Formula & Symmetry & Method & SCPH lattice vibrational free energy at 300 K (r2SCAN-corrected machine-learned force field) [meV atom⁻¹] & σ^A (300 K, SCPH, r²SCAN+rVV10-corrected ML potential) \\
\hline
Ag$_{2}$Mg$_{5}$Cd$_{3}$I$_{18}$ & P321 & self-consistent phonons (a learned potential corrected by r2SCAN+rVV10, on DFT's structure as the potential relaxed it when warm) & -69.6 & 0.36 \\